When orthorhombic Co5Pt6Rh (space group Immm) is calculated with DFT-r2SCAN, the magnetic moment is 13.70 μB/formula unit.

We ran PBE+U on monoclinic FeNa2O8Se2 (space group C2/c) and found that its magnetic moment is 0.00 μB/formula unit.

When MnCo2Sn (space group Fm-3m) is calculated with MN15-L, the magnetic moment is 5.83 μB/formula unit.

We ran r2SCAN+U on monoclinic F8Fe2Mn3O2 (space group P2_1/c) and found that its magnetic moment is 0.00 μB/formula unit.

When PtO (space group P42/mmc) is calculated with DFT-r2SCAN, the magnetic moment is 0.00 μB/formula unit.

When monoclinic Ag2Cl7Re (space group C2/c) is calculated with r2SCAN+rVV10, the magnetic moment is 2.0 μB/formula unit.

When Zr8Ge8Sb3AsTe4 (space group Cmm2) is calculated with DFT-r2SCAN, the magnetic moment is 0.00 μB/formula unit.

We ran DFT-r2SCAN on trigonal Co4O9Rh2 (space group P-3c1) and found that its magnetic moment is 0.00 μB/formula unit.

We ran DFT-PBE on RuCo (space group Cmmm) (remark: another spin order may be lower) and found that its magnetic moment is 2.49 μB/formula unit.

When B2 FeRh (space group Pm-3m) is calculated with DFT-PBEsol, the magnetic moment is 4.18 μB/formula unit.

We ran DFT-PBEsol on cubic GaNiV6 (space group Pm-3) and found that its magnetic moment is 1.09 μB/formula unit.

We ran DFT-PBEsol on Co3Cu (space group Immm) (remark: another spin order may be lower) and found that its magnetic moment is 4.95 μB/formula unit.